Simulation summary

Within DFT-r2SCAN, a neutral Cu interstitial in Cd4Zn3Te7 [Imm2] (28-atom cell) (remark: doubtful: the moment doesn't fit the electron count, so bands are partly filled on this k-mesh) is found to have a calculated largest energy gap near the Fermi level of 0.273 eV and a calculated occupied-unoccupied gap of 0.000 eV.